With PBE+D4, we obtain for Se (space group C2/m) a unit cell volume of 132.3 Å³, a number of atoms in the cell of 6 and a volume per atom of 22.05 Å³. With SevenNet-0 (machine-learned potential), we obtain for MgZnCdO$_3$ (space group Cm) a unit cell volume (24 atoms) of 329.7 Å³. With DFT-LDA, we obtain for ordered In$_{0.75}$Ga$_{0.25}$N (space group Pm) a unit cell volume (8 atoms) of 113.5 Å³. With r2SCAN meta-GGA, we obtain for As$_2$TeSe$_2$ (space group C2) a unit cell volume (20 atoms) of 611.2 Å³.